Simulation summary

Compound; Symmetry; Theory; Remark; Result
BaPdSn2; Pnma; GGA-PBEsol; -; "volume of the conventional unit cell 415.9 Å³; number of formula units Z 4"
Sr₂NBr (strontium nitride bromide); R3̄m, #166; GGA-PBEsol; -; "conventional cell volume (hexagonal axes) 286.5 Å³; number of formula units Z 3; volume per atom 23.87 Å³"
Na3Sn2ClF6; R-3c; HSEsol; -; unit cell volume (hexagonal axes, 72 atoms) 1202 Å³
O₆ScSr₂Ta; C2/m, #12; GGA-PBE; -; "volume of the conventional unit cell 269.0 Å³; number of atoms in the cell 20"
Ag₂Al₃La; P6/mmm, #191; GGA-PBE; -; unit cell volume (Z = 1) 121.2 Å³
A15 GaNb₃; -; rSCAN; -; unit cell volume (Z = 2) 136.8 Å³
Al₄Ru₅W; P4/mmm, #123; GGA-PBEsol; -; cell volume V (10 atoms) 134.7 Å³
S₂Se₆Sn₃Ti; P3m1, #156; PBE+D3(BJ); -; unit cell volume (Z = 1) 285.3 Å³
Cu₃IrTa₄; Pmmm, #47; HSE; -; "cell volume 121.1 Å³; number of atoms in the cell 8"
GeHfSiW; Pmmm, #47; r²SCAN; -; cell volume (Z = 1) 65.12 Å³
Ba2Ag4Sn3Bi; P-4m2; GGA-PBEsol; -; "cell volume 264.8 Å³; number of formula units Z 1"
NiB (nickel monoboride); P2₁/m, #11; r2SCAN+rVV10; -; unit cell volume (Z = 2) 31.40 Å³
F₆KMo; P4₂/mcm, #132; r2SCAN+U; -; volume of the conventional unit cell (Z = 2) 263.5 Å³
CdCsF₆Rb₂; P1̄, #2; r²SCAN; -; "unit cell volume 213.9 Å³; number of atoms in the cell 10; volume per atom 21.39 Å³"
B₃Ce₂Ir₆; P6̄m2, #187; GGA-PBE; -; unit cell volume (11 atoms) 158.7 Å³
PbV₂O₆ (lead(II) metavanadate); C2/m, #12; GGA-PBEsol; -; "volume of the unit cell 282.1 Å³; number of atoms in the cell 18"
SnSb; P63/mmc; rSCAN; -; "volume of the conventional unit cell 117.1 Å³; number of formula units Z 2"
AuCrPd₆; P4/mmm, #123; MACE-MPA-0 (machine-learned potential); not the ground state; "unit-cell volume 124.6 Å³; number of formula units Z 1"
InS₂Y; R3m, #160; GGA-PBEsol; -; "conventional cell volume (hexagonal axes) 295.7 Å³; number of formula units Z 3"
AgCu; Cmmm; PET-OMat-S (machine-learned potential); -; cell volume (16 atoms) 237.4 Å³
AlAsIn₇P₇; Pm, #6; MACE-MPA-0 (machine-learned potential); -; "unit cell volume 418.8 Å³; number of atoms in the cell 16"
ordered Sc₀.₈₇₅In₀.₁₂₅N; C2/m, #12; PET-MAD-S 1.6 (machine-learned potential); -; unit cell volume (32 atoms) 366.5 Å³
CuAlBr₄ (cuprous aluminum tetrabromide); P4̄2c, #112; r2SCAN+rVV10; -; conventional cell volume (Z = 2) 333.6 Å³
GeO₈SiSn₂; P3, #143; MACE-MPA-0+D3(BJ) (machine-learned potential); -; volume of the unit cell (12 atoms) 237.2 Å³
CdTe (cadmium(II) telluride); Pnnm, #58; HSE06+D3; -; "unit-cell volume 258.2 Å³; number of formula units Z 4"
thiogallate-type cadmium aluminum selenide; -; PET-MAD-S 1.6 (machine-learned potential); -; "cell volume V 363.9 Å³; number of formula units Z 2"
PaCl₄ (protactinium(IV) chloride); I4₁/amd, #141; GGA-PBEsol; -; unit cell volume (20 atoms) 514.4 Å³
CoMn₂NiP₂; P2₁/m, #11; PET-OMat-S (machine-learned potential); -; volume of the unit cell (Z = 2) 136.1 Å³
Au₅Ge₆Pd₃Sn₂Sr₄; Fmm2, #42; MACE-MPA-0 (machine-learned potential); -; "unit cell volume 1792 Å³; number of atoms in the cell 80"
HgSe₂Tl₂; Ibam, #72; r2SCAN+rVV10; -; unit-cell volume (20 atoms) 612.0 Å³
fcc scandium; -; r2SCAN+rVV10; -; "unit cell volume 101.2 Å³; number of atoms in the cell 4"
Sc2O2Se; P-3m1; HSE; -; "unit cell volume 71.23 Å³; number of formula units Z 1; volume per atom 14.25 Å³"